DFT results

[r²SCAN+SOC] C8H4O4Sn [C2]: electronic band gap at the r2SCAN+SOC level = 2.64 eV